{"compound": "Y2CaSe2S2", "space_group": "P2/m, monoclinic", "method": "r2SCAN meta-GGA", "unit-cell volume (7 atoms) [Å³]": 189.6}